compound & space group & case & method & remark & result \\
\hline
pyrochlore Ni$_2$Hg$_2$SF$_6$ & - & - & r²SCAN+U & - & electron density of states mass 0.44 m_e; effective density of conduction states at 300 K 7.3e+18 per cm³; distance to the next conduction band of its spin 2.29 eV; hole mass 2.2 m_e; hole density of states mass 2.2 m_e; effective density of valence states at 300 K 8.4e+19 per cm³ \\
MgAs$_2$O$_5$ & P-1 & (100) facet & r2SCAN meta-GGA & - & adsorption energy of H2O by r2SCAN -1.25 eV \\
CaCu5-type LaCu5 & P6/mmm & (10-11) surface, ending in half a plane of Cu over Cu and LaCu2 & r2SCAN meta-GGA & - & outer atoms move out from slab middle (Cu) -0.23 Å \\
ZnTi & Pmma & - & r2SCAN meta-GGA & - & shear modulus 51.1 GPa; Young's modulus 133 GPa; Poisson ratio 0.30; density 6.07 g/cm³; hydrostatic bulk modulus 113 GPa; universal anisotropy index 0.68 \\
Ti2Rh3Sn2 & R3m & - & r2SCAN meta-GGA & - & bulk modulus 172 GPa \\
ZnPt$_6$Ru & P4/mmm & - & r2SCAN meta-GGA & - & plasma frequency 5.26 eV; rms Fermi velocity 4.47 ×10⁵ m/s; resistivity times mean free path 9.00 ×10⁻¹⁶ Ω m²; lowest plasma frequency 4.73 eV; highest plasma frequency 5.51 eV; resistivity times mean free path along best axis 8.24 ×10⁻¹⁶ Ω m² \\
NbMgLa$_2$O$_6$ & P2$_1$/c & B$_{\mathrm{i}}$ & r2SCAN meta-GGA & with one O atom pushed out of its site & binding energy of one added B atom -2.98 eV; volume that one added B atom takes up 12.8 Å³ \\
HCl & Pnma & at 3 GPa & HSE06+BSE & - & binding energy of the lowest direct exciton 1.350 eV; refractive index at 589 nm with excitons 1.847 \\
Ag2ZrF7 & C2/c & - & r²SCAN shifted to the HSE06 gap & - & refractive index at 589 nm (at 5° from a) 0.91; refractive index at 589 nm (nearly perpendicular to the ab plane) 1.71; refractive index at 589 nm (along b) 1.78 \\
Hg2Ag3 & C2/m & - & r2SCAN meta-GGA & - & lowest optical phonon at the zone centre (negative if imaginary) 57.67 cm⁻¹ \\
C6H8CoO4 & C2/c & - & r²SCAN+rVV10 & - & elastic constant (C44) 14.8 GPa; elastic constant (C55) 23.9 GPa; elastic constant (C66) 28.0 GPa; elastic constant (C15) 13.7 GPa; elastic constant (C25) 12.9 GPa; elastic constant (C35) 5.6 GPa \\
Sn$_2$Al$_3$CrY$_3$ & P-62m & - & r2SCAN meta-GGA & - & states at the Fermi level per eV per atom of its element (Y 4d) 0.36; states at the Fermi level per eV per atom of its element (Cr 3d) 0.30; states at the Fermi level per eV per atom of its element (Al 3p) 0.11; states at the Fermi level per eV per atom of its element (Sn 5s) 0.008; states at the Fermi level per eV per atom of its element (Sn 5p) 0.12 \\
monolayer MoSe2 on VSe2 & - & - & r²SCAN+rVV10 & - & unrelaxed work of separation 0.358 J/m²; spacing 3.23 Å; work function of the contact 5.22 eV; change of vacuum level on adding the sheet -0.187 eV \\
RhSbSe & P213 & N on Se's site & r²SCAN with HSE06 band edges & - & zero phonon line (electron capture at charge 0) 0.64 eV; relaxation energy (electron capture at charge 0) 0.41 eV; mean phonon energy (electron capture at charge 0) 23 meV; lower bound on the Huang Rhys factor (electron capture at charge 0) 18.2; classical barrier to nonradiative capture (electron capture at charge 0) 0.03 eV \\
glassy GeTeS (atomic ratio Ge:Te:S = 21:18:61) & - & - & r²SCAN+rVV10 & a learned potential made the glass; this method failed its lab check; its conductivities tend to be low & Allen-Feldman thermal conductivity (100 K) 0.129 W/(m K); Allen-Feldman thermal conductivity (150 K) 0.142 W/(m K); Allen-Feldman thermal conductivity (200 K) 0.148 W/(m K); Allen-Feldman thermal conductivity (250 K) 0.152 W/(m K); Allen-Feldman thermal conductivity (400 K) 0.156 W/(m K); Allen-Feldman thermal conductivity (500 K) 0.158 W/(m K) \\
AlNi$_6$Nb & P-6m2 & - & r2SCAN meta-GGA & - & states at the Fermi level per eV per atom of its element (Nb 4d) 0.37; states at the Fermi level per eV per atom of its element (Ni 3d) 0.26; states at the Fermi level per eV per atom of its element (Al 3p) 0.19 \\